DFT results

With DD-RSH-CAM, we obtain for calcium on the lithium site (CaLi) in LiCa7Ge3H3 (space group #62) a transition level above valence band (+1/0) of 1.23 eV and a transition level below conduction band (+1/0) of 0.01 eV.